When green phase BaDy₂CuO₅ is calculated with r2SCAN+U, the largest spin moment within a sphere without 4f moments is 0.65 μB and the best other order less best altermagnet is -2.2 meV per magnetic atom.

We ran r2SCAN on the praseodymium manganese silicide PrMnSi₂ (space group Cmcm, no. 63) and found that its largest spin moment within a sphere without 4f moments is 3.31 μB.